r2SCAN gives Sc2Ti4Al3C3 (C2/c) a cell volume V (48 atoms) of 707.0 Å³.

SevenNet-0 (machine-learned potential) predicts that HfTiO4 (P-4m2) has a cell volume V of 64.03 Å³ and a number of atoms in the cell of 6.

r2SCAN gives YSc₃S₆ (C2/m, no. 12) a cell volume V (20 atoms) of 455.0 Å³ and a volume per atom of 22.75 Å³.

LDA gives LiZnBN₂ (I4̄m2, no. 119) a cell volume V (Z = 2) of 116.2 Å³.

LAK predicts that Nb2CSi (R-3m) has a cell volume V (hexagonal axes, 12 atoms) of 175.9 Å³.

r2SCAN predicts that BaC₃F (P3̄m1, no. 164) has a cell volume V of 143.7 Å³ and a number of formula units Z of 2.

PBEsol predicts that Co₃AgCu₄In₄ (P3m1, no. 156) has a cell volume V of 174.3 Å³ and a number of formula units Z of 1.

r2SCAN gives LuNpF₈ (P422, no. 89) a cell volume V (Z = 1) of 125.1 Å³.

r2SCAN predicts that ZnGaAl₆ (P4/mmm, no. 123) has a cell volume V of 126.9 Å³, a number of formula units Z of 1 and a volume per atom of 15.86 Å³.

r2SCAN gives half-Heusler ZrPdGe (F4̄3m, no. 216) a cell volume V of 230.6 Å³ and a number of atoms in the cell of 12.

r2SCAN+rVV10 predicts that Pb₂Se₅ (C2, no. 5) has a cell volume V (Z = 2) of 399.3 Å³.

r2SCAN predicts that BaYLiS₃ (P2₁/m, no. 11) has a cell volume V of 297.6 Å³ and a number of atoms in the cell of 12.